With TM, we obtain for TiRh (P4/mmm) a cell volume (2 atoms) of 29.38 Å³.

Calculations on BiIn2Ni3 (P-6m2, #187) with MACE-MPA-0 (machine-learned potential) yield a volume of the conventional unit cell of 110.5 Å³ and a number of atoms in the cell of 6.